Simulation summary

## MgTiN2 (space group R-3m), Ti vacancy, in the growth that favours it most
r2SCAN with HSE06 band edges results
remark: By its imaginary polar vibration the perfect crystal would distort at 0 K, and these numbers are for the undistorted form
defect formation energy at mid-gap: 5.44 eV

## cubic BiIrSe (space group P213), F on the Se site, growth conditions giving the lowest defect formation energy
r2SCAN with HSE06 band edges results
remark: further charges may be stable
defect formation energy at mid-gap: 2.26 eV

## In3AlN4 (space group Cm), Mg on In's site, site 2a at 0 0 0, in equilibrium with the phases into which the crystal would decompose
r2SCAN with HSE06 band edges results
remark: further charges may be stable
defect formation energy at mid-gap: 1.10 eV

## wurtzite GaN, Mg on the Ga site, growth conditions giving the lowest defect formation energy
r2SCAN with HSE06 band edges results
defect formation energy at mid-gap: 0.82 eV

## tetragonal YCuOSe (space group P4/nmm), Mg on the Y site, growth conditions giving the lowest defect formation energy
r2SCAN with HSE06 band edges results
defect formation energy at mid-gap: 0.30 eV

## wurtzite ZnO, Ir on the Zn site, growth conditions giving the lowest defect formation energy
r2SCAN with HSE06 band edges results
remark: further charges may be stable
defect formation energy at mid-gap: 2.74 eV

## SrCa8As6 (space group R-3), La on Sr's site, in the growth that favours it most
r2SCAN+rVV10 with HSE06 band edges results
remark: further charges may be stable
defect formation energy at mid-gap: 0.26 eV

## monoclinic V2O3(SeO4)2 (space group C2/c), interstitial Li atom, reservoirs: phases into which the host would decompose
r2SCAN with HSE06 band edges results
defect formation energy at mid-gap: 0.04 eV